First-principles data

| Formula | Space group | Functional | Modulus of elasticity in shear [GPa] | E [GPa] |
|---|---|---|---|---|
| MgIn2S4 | Imma | r²SCAN | 29 | 78 |
| UHg₂O₄ | R3̄m | r2SCAN+rVV10 | 12.4 | 36 |